{"formula": "YbB6", "sg": "Pm-3m", "xc": "revPBE+D3", "magnetic moment [μB per formula unit]": 0.00}
{"formula": "Co3Se4", "sg": "P-3m1", "xc": "r2SCAN+rVV10", "net moment [μB/formula unit]": 0.00}
{"formula": "CaCoN", "sg": "P4_2/mmc", "xc": "DFT-r2SCAN", "total magnetic moment per formula unit [μB]": 0.00}
{"formula": "Zr5CrN6", "sg": "Pmmm", "xc": "DFT-r2SCAN", "remark": "another spin order may be lower", "net magnetic moment [μB/formula unit]": 2.75}
{"formula": "Sr(NH2)2", "sg": "I4_1/amd", "xc": "DFT-r2SCAN", "net magnetic moment [μB/formula unit]": 0.00}
{"formula": "Ni3Si2O5(OH)4", "sg": "P31m", "xc": "r2SCAN+U", "remark": "the magnetic order is undecided", "net magnetic moment [μB/formula unit]": 6.00}
{"formula": "K4MnS4", "sg": "P4_2/nmc", "xc": "r2SCAN+rVV10", "net magnetic moment [μB/formula unit]": 3.00}
{"formula": "PbMoF6", "sg": "R-3", "xc": "DFT-HSE06", "net magnetisation [μB per formula unit]": 2.0}